Within GW (G₀W₀@HSE06), Al1 Cu1 Hg2 Se4 [I-4] is found to have a quasiparticle residue at the top of the valence band of 0.74 and a quasi-particle pole strength at the conduction band bottom of 0.79.